First-principles data

rev-vdW-DF2 gives rhombohedral Hf2Si3C4Ge (space group R3m, rhombohedral) a volume of the conventional unit cell (hexagonal axes) of 409.6 Å³ and a number of formula units Z of 3.
r2SCAN gives orthorhombic ScWB4 (space group Cmmm, orthorhombic) a unit cell volume of 237.6 Å³, a number of formula units Z of 4 and a volume per atom of 9.900 Å³.
PBE predicts that cubic CoPd (space group Pm-3m, cubic) has a unit-cell volume of 27.00 Å³ and a number of atoms in the cell of 2.
r2SCAN+rVV10 gives monoclinic Cs3Ac2NpTe6 (space group C2/m, monoclinic) a cell volume V (24 atoms) of 1058 Å³.
PBEsol predicts that rhombohedral TlSbF6 (space group R-3, rhombohedral) (remark: doubtful: two programs disagree under PBEsol) has a volume of the conventional unit cell (hexagonal axes, 24 atoms) of 399.1 Å³ and a volume per atom of 16.63 Å³.
PBE gives trigonal GaAlN2 (space group P3m1, trigonal) a conventional cell volume of 44.80 Å³ and a number of formula units Z of 1.
SCAN predicts that tetragonal Zr2Ni (space group I4/mcm, tetragonal) has a volume of the unit cell of 217.0 Å³, a number of atoms in the cell of 12 and a volume per atom of 18.08 Å³.
PET-OMAD-S (machine-learned potential) gives rhombohedral RbIrSe2 (space group R-3m, rhombohedral) a volume of the conventional unit cell (hexagonal axes) of 280.1 Å³, a number of formula units Z of 3 and a volume per atom of 23.34 Å³.
r2SCAN+U+rVV10 predicts that monoclinic NaTi2Cl6 (space group C2/m, monoclinic) has a cell volume V of 418.3 Å³ and a number of atoms in the cell of 18.
LDA+SOC predicts that orthorhombic Sc3Hf2ZrIr6 (space group Cmmm, orthorhombic) has a unit-cell volume of 391.7 Å³ and a number of formula units Z of 2.
r2SCAN+rVV10 gives monoclinic MgSb5 (space group C2/m, monoclinic) a unit-cell volume of 1414 Å³, a number of formula units Z of 8 and a volume per atom of 29.46 Å³.
r2SCAN+rVV10 gives tetragonal CsHf3Te2 (space group P4/mmm, tetragonal) a cell volume V (6 atoms) of 161.5 Å³.
PBEsol gives rhombohedral CdGePAs (space group R3m, rhombohedral) a unit cell volume (hexagonal axes, Z = 3) of 289.5 Å³.
PBEsol gives KTiF5 (space group Imma) a unit-cell volume (Z = 4) of 441.0 Å³ and a volume per atom of 15.75 Å³.
PBEsol predicts that wurtzite GaAs (space group P63mc, hexagonal) has a unit cell volume (Z = 2) of 90.65 Å³.
GFN1-xTB (tight binding) predicts that orthorhombic NbW6 (space group Fmmm, orthorhombic) has a unit cell volume (Z = 4) of 473.7 Å³.
HSE06+D3 gives tetragonal CdZn3S4 (space group I-42m, tetragonal) a unit cell volume (16 atoms) of 326.9 Å³.
r2SCAN+rVV10 gives orthorhombic ScPuS3 (space group Pnma, orthorhombic) a volume of the conventional unit cell of 432.8 Å³ and a number of atoms in the cell of 20.
r2SCAN predicts that orthorhombic WFeSi (space group Pnma, orthorhombic) has a volume of the unit cell (Z = 4) of 154.3 Å³.
r2SCAN gives tetragonal RbBaF3 (space group P4/nmm, tetragonal) a unit cell volume of 196.6 Å³ and a number of atoms in the cell of 10.
r2SCAN predicts that tetragonal CdIn5Ga4 (space group P4/mmm, tetragonal) has a unit-cell volume (Z = 1) of 225.1 Å³ and a volume per atom of 22.51 Å³.
PBE predicts that GaAl2BBi4 (space group P3m1) has a cell volume V (Z = 1) of 241.7 Å³.
PBE gives V3B4C (space group R-3m) a unit cell volume (hexagonal axes, Z = 3) of 195.4 Å³.
PBEsol predicts that ZrSnO4 (space group Cmmm) has a conventional cell volume of 150.0 Å³ and a number of formula units Z of 2.